Q: What does DFT (r2SCAN) give for cubic MgZn₃O₄ (space group P4̄3m, no. 215)?
A: The volume is 11.8 A^3/atom.

Task: estimate the DFT (r2SCAN) result for trigonal MgPtAsO₆ (space group P3̄1c, no. 163).
Answer: volume 10.5 A^3/atom

Task: estimate the PBE0 result for tetragonal NaMgZnAlS₄ (space group I4̄, no. 82).
Answer: volume 22.0 A^3/atom

Task: estimate the DFT (r2SCAN) result for monoclinic InGaAl₂N₄ (space group C2/m, no. 12) (under 8 GPa pressure).
Answer: volume 9.4 A^3/atom

Q: What does OFR2 give for tetragonal Fe₅GaAl₂ (space group I4/mmm, no. 139)?
A: The volume is 11.4 A^3/atom.

Task: estimate the DFT-PBEsol result for L12 NbRu3 (space group Pm-3m) (-1% uniaxial strain along [001]).
Answer: volume 14.2 A^3/atom

Q: What does r²SCAN+rVV10 give for orthorhombic Cu₃PTe₄ (space group Pmn2₁, no. 31)?
A: The volume is 25.1 A^3/atom.

Q: What does DFT (r2SCAN) give for trigonal CsGaSbH (space group P3m1, no. 156)?
A: The volume is 28.5 A^3/atom.

Q: What does DFT (r2SCAN) give for monoclinic Mn₃Al₄ (space group C2/m, no. 12)?
A: The volume is 14.4 A^3/atom.

Q: What does hybrid DFT (HSE06) give for rhombohedral NaLi₂AsBr₆ (space group R3̄, no. 148)?
A: The volume is 27.6 A^3/atom.

Task: estimate the r²SCAN+rVV10 result for triclinic C₉H₁₁BBrF₄FeO₂Sb (space group P1̄, no. 2).
Answer: volume 11.3 A^3/atom

Q: What does SevenNet-l3i5 (machine-learned potential) give for rhombohedral V₂Mn₃Si (space group R3̄m, no. 166)?
A: The volume is 12.2 A^3/atom.

Task: estimate the DFT (r2SCAN) result for orthorhombic HgBe₄S₃Se₂ (space group Imm2, no. 44).
Answer: volume 17.6 A^3/atom

Q: What does MS-PBEl give for rhombohedral Cu₂SnSb (space group R3̄m, no. 166)?
A: The volume is 19.2 A^3/atom.

Q: What does GFN1-xTB (tight binding) give for orthorhombic SiSn (space group Pmma, no. 51) (+3.6% (001) biaxial strain)?
A: The volume is 27.4 A^3/atom.

Q: What does DFT (r2SCAN) give for tetragonal Au₅Ga₄ (space group I4/m, no. 87)?
A: The volume is 20.5 A^3/atom.